With r2SCAN meta-GGA, we obtain for MoRh4Zn3 (P4/mmm) a bare Drude plasma energy of 3.10 eV, a smallest eigenvalue of the unscreened plasma frequency tensor of 2.74 eV, a ħω of the lowest plasmon of 13.81 eV, a percentage of solar radiation absorbed by an opaque slab of 40 %, a daylight transmission at 10 nm thickness of 11 % and an energy width ΔE of the hyperbolic window of 0.00 eV. Calculations on Mg2Pt3Al2 (R-3m) with r2SCAN meta-GGA yield a bare Drude plasma energy of 5.41 eV, a smallest eigenvalue of the unscreened plasma frequency tensor of 2.21 eV, a ħω of the lowest plasmon of 16.85 eV, a Q_LSP (−ε′/ε″) at 633 nm of 0.20, a percentage of solar radiation absorbed by an opaque slab of 38 % and a daylight transmission at 10 nm thickness of 23 %. With r2SCAN meta-GGA, we obtain for SrYRh2In4 (Amm2) a bare Drude plasma energy of 4.14 eV, a smallest eigenvalue of the unscreened plasma frequency tensor of 3.79 eV, a ħω of the lowest plasmon of 12.08 eV, a Q_LSP (−ε′/ε″) at 633 nm of 0.06, a percentage of solar radiation absorbed by an opaque slab of 42 % and a daylight transmission at 10 nm thickness of 31 %. Calculations on Pd2PtAg2 (R-3m) with r2SCAN meta-GGA yield a bare Drude plasma energy of 6.10 eV, a smallest eigenvalue of the unscreened plasma frequency tensor of 5.34 eV, a Q_LSP (−ε′/ε″) at 633 nm of 0.88, a percentage of solar radiation absorbed by an opaque slab of 27 %, a daylight transmission at 10 nm thickness of 26 % and an energy width ΔE of the hyperbolic window of 0.00 eV. With r2SCAN meta-GGA, we obtain for Ca4Mg3Ag (P4/mmm) a bare Drude plasma energy of 5.24 eV, a smallest eigenvalue of the unscreened plasma frequency tensor of 4.94 eV, a ħω of the lowest plasmon of 9.71 eV, a Q_LSP (−ε′/ε″) at 633 nm of 0.89, a percentage of solar radiation absorbed by an opaque slab of 29 % and a daylight transmission at 10 nm thickness of 46 %. With r2SCAN meta-GGA, we obtain for Pd3SbO8 (R-3m) a bare Drude plasma energy of 1.62 eV, a smallest eigenvalue of the unscreened plasma frequency tensor of 1.27 eV, a ħω of the lowest plasmon of 1.12 eV, a width of the transparency window above the plasmon of 0.90 eV, a percentage of solar radiation absorbed by an opaque slab of 74 % and a daylight transmission at 10 nm thickness of 59 %. Calculations on Ti10NiSnSb4 (I422) with r2SCAN meta-GGA yield a bare Drude plasma energy of 1.94 eV, a smallest eigenvalue of the unscreened plasma frequency tensor of 1.36 eV, a ħω of the lowest plasmon of 17.63 eV, a percentage of solar radiation absorbed by an opaque slab of 46 %, a daylight transmission at 10 nm thickness of 33 % and an energy width ΔE of the hyperbolic window of 0.00 eV. With r2SCAN+rVV10, we obtain for Ca6LaTe8 (Fm-3m) a bare Drude plasma energy of 1.44 eV, a ħω of the lowest plasmon of 14.05 eV, a percentage of solar radiation absorbed by an opaque slab of 80 %, a daylight transmission at 10 nm thickness of 88 % and a mean imaginary dielectric constant ε₂ due to interband transitions at wavelengths of 800 to 2500 nm of 3.2. Calculations on VMn2Rh (P4/mmm) with r2SCAN meta-GGA yield a bare Drude plasma energy of 4.49 eV, a smallest eigenvalue of the unscreened plasma frequency tensor of 4.42 eV, a ħω of the lowest plasmon of 9.33 eV, a percentage of solar radiation absorbed by an opaque slab of 46 %, a daylight transmission at 10 nm thickness of 20 % and an energy width ΔE of the hyperbolic window of 0.00 eV. With r2SCAN meta-GGA, we obtain for ZrPd6Zn (P4/mmm) a bare Drude plasma energy of 4.19 eV, a smallest eigenvalue of the unscreened plasma frequency tensor of 3.46 eV, a ħω of the lowest plasmon of 9.42 eV, a percentage of solar radiation absorbed by an opaque slab of 42 %, a daylight transmission at 10 nm thickness of 11 % and an energy width ΔE of the hyperbolic window of 0.00 eV. Calculations on LaSc5Ag4 (P4/mmm) with r2SCAN meta-GGA yield a bare Drude plasma energy of 4.10 eV, a smallest eigenvalue of the unscreened plasma frequency tensor of 2.64 eV, a ħω of the lowest plasmon of 11.14 eV, a Q_LSP (−ε′/ε″) at 633 nm of 0.47, a percentage of solar radiation absorbed by an opaque slab of 38 % and a daylight transmission at 10 nm thickness of 39 %. Calculations on NiSi3 (P21/m) with r2SCAN meta-GGA yield a bare Drude plasma energy of 4.73 eV, a smallest eigenvalue of the unscreened plasma frequency tensor of 4.13 eV, a ħω of the lowest plasmon of 19.78 eV, a percentage of solar radiation absorbed by an opaque slab of 40 %, a daylight transmission at 10 nm thickness of 15 % and an energy width ΔE of the hyperbolic window of 0.00 eV.